DFT results

half-Heusler ZrPtSn | HSE06 | computed least direct gap 2.15 eV
Be2GaPTe2 (P3m1) | HSE06 | computed least direct gap 1.45 eV
C2Cl6 (R-3) | HSE06 | computed least direct gap 6.11 eV
K4Ni3F11 (Cmmm) | r2SCAN+U | computed least direct gap 0.85 eV